Calculated properties

[r²SCAN] Nb2Rh2InBi (I-42d): Nb-site V_zz = -3.53 ×10²¹ V/m², EFG asymmetry (Nb) = 0.92, magnitude of the Nb quadrupole coupling constant = 27.4 MHz, highest zero-field quadrupole resonance frequency of the Nb nuclei = 4.23 MHz, Rh-site V_zz = -4.63 ×10²¹ V/m², EFG asymmetry (Rh) = 0.99